Compound & System & Method & Remark & Result \\
\hline
Al0.25Si0.125O0.625 glass & Cl at the O position, mean over sites, Fermi level at the valence band's top, against Cl2 molecules and O2 molecules & hybrid DFT (HSE06) & this method failed its lab check; a learned potential made the glass; HSE06 spreads holes too much in silica & formation energy (charge +1) 0.71 eV \\
amorphous Al2O3 & I on O's site, mean over sites, Fermi level at the valence band's top, against solid I2 and O2 molecules & DFT (r2SCAN) & the same calculation in HSE06 failed its lab check; a learned potential made the glass & formation energy (charge +1) 4.28 eV; formation energy (charge 0) 8.49 eV; formation energy (charge -1) 12.05 eV \\